We ran r²SCAN+rVV10 on Cmc21 MoP2(010) on P2/c ScTaO4(010), fit 2 (remark: this method failed a lab check: work of separation) and found that its separation work is 0.426 J m⁻².
We ran r²SCAN+rVV10 on rhombohedral ZnPdF₆(01-12) with a face-centered cubic Al(111) overlayer (remark: this method failed a lab check: work of separation) and found that its separation work is 4.83 J m⁻².
We ran r²SCAN+rVV10 on P21/m ZrTe3(001) on Fm-3m Cu(100) and found that its separation work is 1.29 J m⁻², its closest atomic contact across the interface is 2.56 Å and its contact potential difference Φ(ZrTe₃) − Φ(Cu) is 0.31 eV.
When body-centered cubic Ta(110) with a trigonal Zr₅Te₆(10-10) overlayer is calculated with r²SCAN+rVV10, the separation work is 2.76 J m⁻², the closest atomic contact across the interface is 2.69 Å and the contact potential difference Φ(Zr₅Te₆) − Φ(Ta) is -0.75 eV.
We ran r²SCAN+rVV10 on tetragonal PtS(101) with a cubic CsCl(110) overlayer and found that its separation work is 0.471 J m⁻², its closest atomic contact across the interface is 2.56 Å and its interface dipole is -1.84 eV.
We ran r²SCAN+rVV10 on orthorhombic CsPbBr₃(010) with a cubic MgS(100) overlayer and found that its separation work is 0.440 J m⁻², its closest atomic contact across the interface is 2.79 Å and its interface dipole is 0.0622 eV.
When rhombohedral Ga₇Te₁₀(01-12) with a cubic NaBr(110) overlayer is calculated with r²SCAN+rVV10, the separation work is 0.307 J m⁻², the closest atomic contact across the interface is 2.47 Å and the interface dipole is -1.18 eV.
When cubic BaZrO₃(100) with a B2 PrCd(100) overlayer is calculated with r²SCAN+rVV10 (remark: this method failed a lab check: work of separation), the separation work is 1.85 J m⁻².
We ran r²SCAN+rVV10 on tetragonal AgInS₂(103) with a rhombohedral Ba₃As₂O₈(01-15) overlayer and found that its separation work is 0.999 J m⁻², its closest atomic contact across the interface is 2.16 Å and its interface dipole is -1.67 eV.
We ran r²SCAN+rVV10 on P42/mnm SnO2(100) on R-3m KYS2(10-11) and found that its separation work is 0.679 J m⁻², its closest atomic contact across the interface is 2.33 Å and its interface dipole is 1.89 eV.
We ran r²SCAN+rVV10 on monoclinic Bi₂Se₃O₁₀(100) with a cubic PbF₂(111) overlayer and found that its separation work is 0.364 J m⁻², its closest atomic contact across the interface is 2.09 Å and its interface dipole is -0.776 eV.
We ran r²SCAN+rVV10 on cubic TiN(100) with an orthorhombic Ti₃B₄(001) overlayer and found that its separation work is 1.93 J m⁻², its closest atomic contact across the interface is 2.19 Å and its contact potential difference Φ(Ti₃B₄) − Φ(TiN) is 1.01 eV.
We ran r²SCAN+rVV10 on monoclinic Lu₂WO₆(001) with a cubic RuAl(110) overlayer (remark: this method failed a lab check: work of separation) and found that its separation work is 2.34 J m⁻².
When tetragonal BaSrTi₂O₆(100) [perovskite (110)] with an orthorhombic YGe(001) overlayer is calculated with r²SCAN+rVV10 (remark: this method failed a lab check: work of separation), the separation work is 1.61 J m⁻².
When trigonal MgBe₂N₂(0001) with an antifluorite K₂S(111) overlayer is calculated with r²SCAN+rVV10, the separation work is 0.246 J m⁻², the closest atomic contact across the interface is 3.21 Å and the interface dipole is -0.479 eV.
We ran r²SCAN+rVV10 on bilayer AuI and found that its interfacial work of separation is 0.270 J m⁻², its tangential stiffness is 14.5 GPa/nm and its interlayer gap between outermost atomic planes is 2.77 Å.
We ran r²SCAN+rVV10 on Fm-3m CaTe(100) on F-43m GaP(110) and found that its separation work is 0.314 J m⁻², its closest atomic contact across the interface is 2.79 Å and its interface dipole is -0.651 eV.
We ran r²SCAN+rVV10 on cubic TaN(100) with a hexagonal MoP(10-10) overlayer, fit 2 and found that its separation work is 2.61 J m⁻², its closest atomic contact across the interface is 2.42 Å and its contact potential difference Φ(MoP) − Φ(TaN) is 2.24 eV.
We ran r²SCAN+rVV10 on P-1 Mg2V2O7(001) on P-3m1 BaMg2As2(0001) and found that its separation work is 0.828 J m⁻², its closest atomic contact across the interface is 1.98 Å and its interface dipole is 0.425 eV.
We ran r²SCAN+rVV10 on tetragonal Ga₂AsP(100) [zincblende (110)] with a tetragonal BaTiO₃(110) overlayer and found that its separation work is 1.30 J m⁻² and its closest atomic contact across the interface is 1.96 Å.
We ran r²SCAN+rVV10 on cubic SrTl(110) with a B2 SmRh(110) overlayer and found that its separation work is 1.60 J m⁻², its closest atomic contact across the interface is 2.90 Å and its contact potential difference Φ(SmRh) − Φ(SrTl) is 0.20 eV.
We ran r²SCAN+rVV10 on hexagonal WC(11-20) with a hexagonal Nd(0001) overlayer and found that its separation work is 3.51 J m⁻², its closest atomic contact across the interface is 2.38 Å and its contact potential difference Φ(Nd) − Φ(WC) is -1.47 eV.
We ran r²SCAN+rVV10 on hexagonal YGa₂(0001) with a hexagonal C(0001) overlayer and found that its separation work is 1.91 J m⁻², its closest atomic contact across the interface is 2.64 Å and its contact potential difference Φ(C) − Φ(YGa₂) is 0.341 eV.
We ran r²SCAN+rVV10 on cubic HoTl(110) with an orthorhombic V₃B₄(001) overlayer and found that its separation work is 3.30 J m⁻², its closest atomic contact across the interface is 2.76 Å and its contact potential difference Φ(V₃B₄) − Φ(HoTl) is 0.32 eV.
We ran r²SCAN+rVV10 on orthorhombic AlGaN₂(100) [wurtzite (11-20)] with a tetragonal TiSb₂(110) overlayer (remark: this method failed a lab check: work of separation) and found that its separation work is 1.68 J m⁻².
When cubic InSb(111)A with an orthorhombic SnS(100) overlayer is calculated with r²SCAN+rVV10, the separation work is 0.41 J m⁻² and the closest atomic contact across the interface is 3.13 Å.
When the rutile-structured MgF₂(101)–Cr(110) interface is calculated with r²SCAN+rVV10 (remark: this method failed a lab check: a work of adhesion's change between two substrates), the ideal work of separation (W_sep) is 0.790 J m⁻², the work of adhesion (lesser of the work of separation and twice the metal surface energy) is 0.791 J m⁻² and the Young contact angle θ_Y is 138 degrees.
When P42/nmc HfO2(100) on P-31m CaSb2O6(10-12) is calculated with r²SCAN+rVV10, the separation work is 1.84 J m⁻², the closest atomic contact across the interface is 1.99 Å and the interface dipole is -0.64 eV.
We ran r²SCAN+rVV10 on orthorhombic Bi₂SiO₅(100) with a cubic Si(100) overlayer and found that its separation work is 2.67 J m⁻², its closest atomic contact across the interface is 1.66 Å and its interface dipole is 1.51 eV.
When trigonal CaMg₂N₂(0001) with an orthorhombic Ca₂Sn(001) overlayer is calculated with r²SCAN+rVV10, the separation work is 0.83 J m⁻², the closest atomic contact across the interface is 2.39 Å and the interface dipole is 0.90 eV.
When Be(0001) on Mg-ended MgB2(0001) (aluminium diboride structure) is calculated with r²SCAN+rVV10, the ideal work of separation (W_sep) is 2.74 J m⁻², the work of adhesion (lesser of the work of separation and twice the metal surface energy) is 2.74 J m⁻², the Young contact angle θ_Y is 68 degrees and the equilibrium interface separation d_eq is 2.31 Å.
We ran r²SCAN+rVV10 on cubic PtP₂(100) with a tetragonal SmSF(001) overlayer and found that its separation work is 1.77 J m⁻², its closest atomic contact across the interface is 2.56 Å and its interface dipole is -0.86 eV.